Compound & Symmetry & Functional & Result \\
\hline
Ba20Al5Ru7O44 & Pm & DFT (r2SCAN) & N_5d(E_F) of Ba in states/(eV·Ba atom) 0.010; N_3p(E_F) of Al in states/(eV·Al atom) 0.007; N_4d(E_F) of Ru in states/(eV·Ru atom) 0.60; N_2p(E_F) of O in states/(eV·O atom) 0.048 \\
NiPtZn2 & Fm-3m & DFT (r2SCAN) & N_3d(E_F) of Ni in states/(eV·Ni atom) 0.64; N_5d(E_F) of Pt in states/(eV·Pt atom) 0.22; N_3d(E_F) of Zn in states/(eV·Zn atom) 0.008 \\
Au3IrZn4 & P4/mmm & DFT (r2SCAN) & N_5d(E_F) of Ir in states/(eV·Ir atom) 0.36; N_5d(E_F) of Au in states/(eV·Au atom) 0.055; N_3d(E_F) of Zn in states/(eV·Zn atom) 0.008 \\
Fe3Ni4Zr2 & C2/m & DFT (r2SCAN) & N_4d(E_F) of Zr in states/(eV·Zr atom) 0.59; N_3d(E_F) of Fe in states/(eV·Fe atom) 0.75; N_3d(E_F) of Ni in states/(eV·Ni atom) 0.51 \\
NbNi2TaV2 & Amm2 & DFT (r2SCAN) & N_5d(E_F) of Ta in states/(eV·Ta atom) 0.82; N_4d(E_F) of Nb in states/(eV·Nb atom) 0.93; N_3d(E_F) of V in states/(eV·V atom) 0.87; N_3d(E_F) of Ni in states/(eV·Ni atom) 0.61 \\
IrZnBi & I4/mmm & DFT (r2SCAN) & N_5d(E_F) of Ir in states/(eV·Ir atom) 0.52; N_3d(E_F) of Zn in states/(eV·Zn atom) 0.013; N_6s(E_F) of Bi in states/(eV·Bi atom) 0.069; N_6p(E_F) of Bi in states/(eV·Bi atom) 0.33 \\
Ag2Ca5Zn & I4/mcm & DFT (r2SCAN) & N_3d(E_F) of Ca in states/(eV·Ca atom) 0.60; N_4d(E_F) of Ag in states/(eV·Ag atom) 0.026; N_3d(E_F) of Zn in states/(eV·Zn atom) 0.005 \\
Ba3Cu4Si2 & C2/m & DFT (r2SCAN) & N_5d(E_F) of Ba in states/(eV·Ba atom) 0.63; N_3d(E_F) of Cu in states/(eV·Cu atom) 0.088; N_3p(E_F) of Si in states/(eV·Si atom) 0.39 \\
Fe4Ni15V & P4/mmm & DFT (r2SCAN) & N_3d(E_F) of V in states/(eV·V atom) 0.72; N_3d(E_F) of Fe in states/(eV·Fe atom) 0.30; N_3d(E_F) of Ni in states/(eV·Ni atom) 0.58 \\
NdCuGa3 & I4mm & DFT (r2SCAN) & N_5d(E_F) of Nd in states/(eV·Nd atom) 0.51; N_3d(E_F) of Cu in states/(eV·Cu atom) 0.071; N_4s(E_F) of Ga in states/(eV·Ga atom) 0.030; N_4p(E_F) of Ga in states/(eV·Ga atom) 0.19 \\
Al2Pd3Y & P63/mmc & DFT (r2SCAN) & N_4d(E_F) of Y in states/(eV·Y atom) 0.60; N_4d(E_F) of Pd in states/(eV·Pd atom) 0.18; N_3p(E_F) of Al in states/(eV·Al atom) 0.34 \\
Ta6MnFe5 & Immm & DFT (r2SCAN) & N_5d(E_F) of Ta in states/(eV·Ta atom) 0.59; N_3d(E_F) of Mn in states/(eV·Mn atom) 0.50; N_3d(E_F) of Fe in states/(eV·Fe atom) 0.55 \\
MgPt9Zn2 & P4/mmm & DFT (r2SCAN) & N_5d(E_F) of Pt in states/(eV·Pt atom) 0.90; N_3d(E_F) of Zn in states/(eV·Zn atom) 0.023 \\
Ag4Ca2Ga3Mg & P-4m2 & DFT (r2SCAN) & N_3d(E_F) of Ca in states/(eV·Ca atom) 0.51; N_4d(E_F) of Ag in states/(eV·Ag atom) 0.070; N_4s(E_F) of Ga in states/(eV·Ga atom) 0.056; N_4p(E_F) of Ga in states/(eV·Ga atom) 0.81 \\
WC-type TeZr & - & DFT (r2SCAN) & N_4d(E_F) of Zr in states/(eV·Zr atom) 0.24; N_5s(E_F) of Te in states/(eV·Te atom) 0.00; N_5p(E_F) of Te in states/(eV·Te atom) 0.003 \\
MgZn2-type DyRe2 & - & DFT (r2SCAN) & N_5d(E_F) of Dy in states/(eV·Dy atom) 0.36; N_5d(E_F) of Re in states/(eV·Re atom) 0.77 \\
AuPt2Rh & P4/mmm & DFT (r2SCAN) & N_4d(E_F) of Rh in states/(eV·Rh atom) 1.25; N_5d(E_F) of Pt in states/(eV·Pt atom) 0.68; N_5d(E_F) of Au in states/(eV·Au atom) 0.17 \\
Al2CoIr2MnV2 & P-4m2 & DFT (r2SCAN) & N_3d(E_F) of V in states/(eV·V atom) 0.77; N_3d(E_F) of Mn in states/(eV·Mn atom) 0.97; N_3d(E_F) of Co in states/(eV·Co atom) 0.15; N_5d(E_F) of Ir in states/(eV·Ir atom) 0.36; N_3p(E_F) of Al in states/(eV·Al atom) 0.14 \\
Cr2Li3Te6U & C2/m & r2SCAN+rVV10 & N_3d(E_F) of Cr in states/(eV·Cr atom) 0.16; N_6d(E_F) of U in states/(eV·U atom) 0.027; N_5f(E_F) of U in states/(eV·U atom) 0.27; N_5s(E_F) of Te in states/(eV·Te atom) 0.004; N_5p(E_F) of Te in states/(eV·Te atom) 0.055 \\
Bi2RuZr4 & I4/mcm & DFT (r2SCAN) & N_4d(E_F) of Zr in states/(eV·Zr atom) 1.06; N_4d(E_F) of Ru in states/(eV·Ru atom) 0.77; N_6s(E_F) of Bi in states/(eV·Bi atom) 0.006; N_6p(E_F) of Bi in states/(eV·Bi atom) 0.089 \\
CaMg7Ni5 & Imm2 & DFT (r2SCAN) & N_3d(E_F) of Ca in states/(eV·Ca atom) 0.50; N_3d(E_F) of Ni in states/(eV·Ni atom) 0.55 \\
AcPd2Sr & Amm2 & DFT (r2SCAN) & N_4d(E_F) of Sr in states/(eV·Sr atom) 0.42; N_6d(E_F) of Ac in states/(eV·Ac atom) 0.80; N_5f(E_F) of Ac in states/(eV·Ac atom) 0.11; N_4d(E_F) of Pd in states/(eV·Pd atom) 0.093 \\
B7MnTa3 & Cmcm & DFT (r2SCAN) & N_5d(E_F) of Ta in states/(eV·Ta atom) 0.41; N_3d(E_F) of Mn in states/(eV·Mn atom) 1.19; N_2p(E_F) of B in states/(eV·B atom) 0.075 \\
InSb-IV & Cmcm & r2SCAN+rVV10 & N_5s(E_F) of In in states/(eV·In atom) 0.13; N_5p(E_F) of In in states/(eV·In atom) 0.17; N_5s(E_F) of Sb in states/(eV·Sb atom) 0.029; N_5p(E_F) of Sb in states/(eV·Sb atom) 0.30 \\
CoCuGeRh & F-43m & DFT (r2SCAN) & N_3d(E_F) of Co in states/(eV·Co atom) 0.46; N_4d(E_F) of Rh in states/(eV·Rh atom) 0.32; N_3d(E_F) of Cu in states/(eV·Cu atom) 0.15; N_4s(E_F) of Ge in states/(eV·Ge atom) 0.022; N_4p(E_F) of Ge in states/(eV·Ge atom) 0.19 \\
Sc3TlC & Pm-3m & DFT (r2SCAN) & N_3d(E_F) of Sc in states/(eV·Sc atom) 0.088; N_6s(E_F) of Tl in states/(eV·Tl atom) 0.00; N_6p(E_F) of Tl in states/(eV·Tl atom) 0.008; N_2p(E_F) of C in states/(eV·C atom) 0.002 \\
MoRu2Zn & P4/mmm & DFT (r2SCAN) & N_4d(E_F) of Mo in states/(eV·Mo atom) 1.07; N_4d(E_F) of Ru in states/(eV·Ru atom) 0.58; N_3d(E_F) of Zn in states/(eV·Zn atom) 0.018 \\
IrPt2V & P4/mmm & DFT (r2SCAN) & N_3d(E_F) of V in states/(eV·V atom) 1.34; N_5d(E_F) of Ir in states/(eV·Ir atom) 0.92; N_5d(E_F) of Pt in states/(eV·Pt atom) 0.66 \\
GaNiPdZr & F-43m & DFT (r2SCAN) & N_4d(E_F) of Zr in states/(eV·Zr atom) 0.96; N_3d(E_F) of Ni in states/(eV·Ni atom) 0.89; N_4d(E_F) of Pd in states/(eV·Pd atom) 0.37; N_4s(E_F) of Ga in states/(eV·Ga atom) 0.030; N_4p(E_F) of Ga in states/(eV·Ga atom) 0.45 \\
IrNi3Sn4Sr2 & P-4m2 & DFT (r2SCAN) & N_4d(E_F) of Sr in states/(eV·Sr atom) 0.38; N_3d(E_F) of Ni in states/(eV·Ni atom) 0.46; N_5d(E_F) of Ir in states/(eV·Ir atom) 0.49; N_5s(E_F) of Sn in states/(eV·Sn atom) 0.031; N_5p(E_F) of Sn in states/(eV·Sn atom) 0.37 \\
NbPt7 & C2/m & DFT (r2SCAN) & N_4d(E_F) of Nb in states/(eV·Nb atom) 0.39; N_5d(E_F) of Pt in states/(eV·Pt atom) 0.66 \\
AlGa2Ta2 & C2/c & DFT (r2SCAN) & N_5d(E_F) of Ta in states/(eV·Ta atom) 0.77; N_4s(E_F) of Ga in states/(eV·Ga atom) 0.015; N_4p(E_F) of Ga in states/(eV·Ga atom) 0.11; N_3p(E_F) of Al in states/(eV·Al atom) 0.14 \\